Ti3SnH (space group Pm-3m)
functional: r2SCAN meta-GGA
L*: 78
b* coordinate in CIELAB colour space: 5
metric chroma C*_ab: 6

HfZrSbAs (space group P-3m1)
functional: r2SCAN meta-GGA
Zr quadrupolar coupling constant C_Q (absolute value): 8.77 MHz
highest nuclear quadrupole resonance frequency of zirconium: 2.63 MHz
V_zz at the Sb nucleus: -3.25 ×10²¹ V/m²
quadrupole asymmetry parameter for antimony: 0.00
Sb quadrupolar coupling constant C_Q (absolute value): 42.7 MHz
highest nuclear quadrupole resonance frequency of antimony: 12.8 MHz

Pnma TiSi(001) on F-43m CdTe(110)
functional: r2SCAN+rVV10
smallest cross-interface atomic separation: 2.70 angstrom
interface dipole (ID): -0.65 eV

orthorhombic Ca5Au2Ge2 (space group Cmce, #64)
functional: r2SCAN meta-GGA
average QTAIM charge of Ca: 1.36 e
average QTAIM charge of Au: -1.59 e
average QTAIM charge of Ge: -1.81 e

monoclinic Sc3Se2S2 (space group C2/m, #12)
functional: PBEsol with the coupling to phonons
Sommerfeld coefficient: 6.92 mJ/(mol K²)

monoclinic Cr3O(PO4)3 (space group P2_1/m, #11)
functional: r2SCAN+U
total magnetic moment per atom: 0.37 μB per atom

tetragonal Ag2HgSiSe4 (space group I-4, #82)
functional: r2SCAN meta-GGA
mass per unit volume: 6.09 g/cm^3
E_hull (compound itself excluded from the hull): 6 meV atom⁻¹
cohesive energy per atom: 2.95 eV per atom

monoclinic LiZr2Te4 (space group C2/m, #12)
functional: r2SCAN+rVV10
density of states at the Fermi level with spin-orbit coupling: 0.38 per eV per atom

rhombohedral Pt3Zn4 (space group R-3m, #166)
functional: r2SCAN meta-GGA
stiffness matrix element C11: 229 GPa
stiffness matrix element C12: 140 GPa
stiffness matrix element C13: 113 GPa
stiffness matrix element C33: 215 GPa
stiffness matrix element C44: 22.0 GPa
stiffness matrix element C14: -5.3 GPa

Cu2SnTe3 (space group Imm2)
functional: r2SCAN+rVV10
G-modulus: 23.2 GPa
Young's modulus (Y): 61.1 GPa
Poisson's ratio: 0.31
mass per unit volume: 6.16 g/cm^3
bulk modulus: 54.5 GPa
A^U: 0.78
expt.: Cu2SnTe3 (cubic, F-43m): density = 6.28 g/cm³ (calculated from X-ray cell)

tetragonal AgCu2PS4 (space group I-42m, #121), Cu interstitial (Cu_i)
functional: r2SCAN with HSE06 band edges
remark: further charges may be stable
(-1/+1) defect level above the top of the valence band: 1.89 eV
(-1/+1) defect level below the bottom of the conduction band: 0.64 eV

monoclinic LaCuMgS3 (space group P2_1/m, #11)
functional: r2SCAN meta-GGA
E_above_hull: 38 meV atom⁻¹
cohesive energy per atom: 4.72 eV per atom
mass per unit volume: 4.41 g/cm^3

cubic CsBi2 (space group Fd-3m, #227)
functional: DFT (PBEsol)
remark: doubtful
formation energy: -0.38 eV per atom

CuMgGe2O6 (space group C2/c)
functional: r2SCAN+U
average QTAIM charge of Cu: 1.31 e
average QTAIM charge of Mg: 1.77 e
average QTAIM charge of Ge: 2.45 e
average QTAIM charge of O: -1.33 e

C-type Y2O3, substitutional Cl on the O site (Cl_O)
functional: HSE06 hybrid DFT
remark: further charges may be stable
zero-phonon line for hole capture in charge state 0: 4.87 eV
Franck–Condon shift for hole capture at charge 0: 1.20 eV
mean phonon energy ħω for hole capture at q = 0: 52 meV
lower limit on the Huang–Rhys factor for hole capture by a center of charge 0: 23.2
classical barrier for nonradiative hole capture in charge state 0: 2.82 eV
emission peak energy for radiative hole capture in charge state 0: 3.68 eV

rhombohedral Mg12Ga6Sn (space group R-3, #148)
functional: r2SCAN meta-GGA
absorptive part of the interband relative permittivity at 3 eV: 7.5
absorptive part of the interband relative permittivity at 5 eV: 1.6